DFT results

At the DFT-r2SCAN level, rhombohedral Li3Cu2In5O10 [R3m] shows a volume of 12.6 Å³/atom.